Ca2GeSiN4 (I-4), Ca on Ge's site, in equilibrium with the phases into which the crystal would decompose / r2SCAN with HSE06 band edges / E_form at the VBM (q = +4): 2.61 eV / E_form at the VBM (q = +3): 2.98 eV / E_form at the VBM (q = +2): 3.81 eV / E_form at the VBM (q = +1): 3.90 eV / E_form at the VBM (q = 0): 4.89 eV / E_form at the VBM (q = -1): 6.30 eV